Calculated properties

Q: What does HSEsol give for BeCd₁₆S₈Se₁₆Zn₇ (Pm, #6)?
A: The magnetic moment per formula unit is 0.00 μB.

Q: What does r2SCAN+U give for Lu4Fe3O12 (P1) (remark: the magnetic order is undecided)?
A: The magnetic moment per formula unit is 2.00 μB.

Task: estimate the B3LYP result for alpha-MnMoO₄ (C2/m, #12) (remark: in its own antiferromagnetic order).
Answer: magnetic moment per formula unit 0.00 μB

Task: estimate the r2SCAN+rVV10 result for Rh₂Te₄Ti (C2/m, #12).
Answer: magnetic moment per formula unit 0.00 μB

Q: What does r2SCAN meta-GGA give for BSSc₂ (R-3m, #166)?
A: The magnetic moment per formula unit is 0.00 μB.

Q: What does DFT (PBEsol) give for Al₂C₃NY₃ (R3m, #160)?
A: The magnetic moment per formula unit is 0.00 μB.

Task: estimate the r2SCAN meta-GGA result for PdScSn (P-62c, #190).
Answer: magnetic moment per formula unit 0.00 μB

Q: What does DFT (PBEsol) give for AlCoTi₂ (P4/mmm, #123)?
A: The magnetic moment per formula unit is 0.37 μB.

Q: What does r2SCAN meta-GGA give for LiNbO3-type GeMgO₃?
A: The magnetic moment per formula unit is 0.00 μB.

Task: estimate the r2SCAN meta-GGA result for Eu₂IrPt₃ (R-3m, #166) (remark: another spin order may be lower).
Answer: magnetic moment per formula unit 13.79 μB

Q: What does r2SCAN+U give for CoMgO₂ (P2₁/m, #11)?
A: The magnetic moment per formula unit is 0.00 μB.

Q: What does r2SCANh give for antifluorite Rb₂Se (Fm-3m, #225)?
A: The magnetic moment per formula unit is 0.00 μB.

Task: estimate the r2SCAN meta-GGA result for B₂Nb₇ (Pmc2₁, #26).
Answer: magnetic moment per formula unit 0.00 μB

Q: What does r2SCAN meta-GGA give for O₁₃P₄Sr₃ (P1, #1)?
A: The magnetic moment per formula unit is 0.00 μB.

Task: estimate the r2SCAN meta-GGA result for Fe₂Na₃O₆ (P1, #1) (remark: the magnetic order is undecided).
Answer: magnetic moment per formula unit 1.00 μB

Task: estimate the r2SCAN meta-GGA result for Au₃BaGa (P4/nmm, #129).
Answer: magnetic moment per formula unit 0.00 μB